| formula | symmetry | system | functional | cleavage energy [J/m²] |
|---|---|---|---|---|
| BN | P-6m2 | sheet, 2 layers | vdW-DF-cx | 0.43 |
| 2H-TaS2 | - | sheet, number of layers: 4 | PBE+D3(BJ) | 0.60 |
| Sb1 Sc1 Se1 Te2 | R3m | sheet, layer count 1 | LDA | 0.48 |
| S1 Se1 Ti1 | P3m1 | sheet, layer count 1 | PBE+D3(BJ) | 0.53 |
| Mo1 S1 Se1 | P-3m1 | sheet, number of layers: 3 | MACE-MPA-0+D3(BJ) (machine-learned potential) | 0.51 |
| C | R-3m | sheet, number of layers: 2 | rev-vdW-DF2 | 0.38 |
| TiSnSe4 | P2/m | sheet, 1 layer | PBE+D3(BJ) | 0.42 |
| H1 O3 P1 Sn1 | Cc | sheet, number of layers: 2 | rev-vdW-DF2 | 0.30 |